Computed values

r2SCAN+D3(BJ)-ATM gives LaBiGa2O6 [R3] a hole eff. mass (directional harmonic avg.) of 1.729 m₀.
r2SCAN+rVV10 gives a neutral missing S atom (VS) in 4H-tin disulfide [No. 186] (2a site (0, 0, 0.12), S-rich conditions) a total moment difference (final − initial) of 0.0 Bohr magnetons.